Calculated properties

Calculations on the interface of In0.125Ga0.875As with Al0.1875Ga0.8125As on GaAs(001) with HSE06 with spin–orbit coupling yield an electron barrier from the first layer into the second of 0.275 eV, a hole barrier from the first layer into the second of 0.169 eV, a calculated first layer's gap of 1.09 eV and a calculated second layer's gap of 1.53 eV.

Calculations on Se_P (site 1 of 6) in In4Al3P6Sb (P1) (1 in 12) with PBEsol yield a calculated widest gap near the Fermi level of 0.920 eV and a calculated gap between filled and empty levels of 0.000 eV.

With r2SCAN+rVV10, we obtain for Tl2MnSb2Se6 (C2/m) a formation energy of -0.42 eV per atom.

With r2SCAN, from the Fermi surface, we obtain for Ag3In2 (P-3m1) a mean plasma frequency of 6.50 eV.